When Y3NiPd2Al3 (space group P-6) is calculated with DFT-LDA, the volume of the unit cell (9 atoms) is 164.3 Å³.
We ran GGA-PBEsol on Ga3AlInSb5 (space group Cm, no. 8) and found that its volume of the unit cell (20 atoms) is 597.0 Å³.
When AgLa (space group Pm-3m, no. 221) is calculated with PET-OMAD-S (machine-learned potential), the volume of the unit cell is 53.41 Å³ and the number of formula units Z is 1.
When Co5Zr (space group F-43m, no. 216) is calculated with SevenNet-l3i5 (machine-learned potential), the volume of the unit cell (24 atoms) is 306.3 Å³.
We ran r2SCAN+D4 on C3O3N3Cl3 (space group P1, no. 1) and found that its volume of the unit cell (Z = 1) is 193.1 Å³ and its volume per atom is 16.09 Å³.
We ran r²SCAN on Al2Co2NbTi (space group Pm, no. 6) and found that its volume of the unit cell (Z = 1) is 82.68 Å³.
When Zn9Pt2Ba (space group I41/amd, no. 141) is calculated with r²SCAN, the volume of the unit cell (48 atoms) is 805.0 Å³.
When TaPt3 (space group Pm-3m) is calculated with rev-vdW-DF2, the volume of the unit cell (4 atoms) is 63.00 Å³.
We ran HSE on GaKH2 (space group Cmcm, no. 63) and found that its volume of the unit cell (Z = 4) is 296.3 Å³.
When SrSeS (space group Cmcm, no. 63) is calculated with vdW-DF3-opt1, the volume of the unit cell is 314.8 Å³ and the number of formula units Z is 4.
We ran GGA-PBEsol on AlFe6Ta (space group P4/mmm, no. 123) and found that its volume of the unit cell is 95.71 Å³ and its number of formula units Z is 1.
We ran GGA-PBEsol on BPC2 (space group P2221, no. 17) and found that its volume of the unit cell is 65.66 Å³ and its number of formula units Z is 2.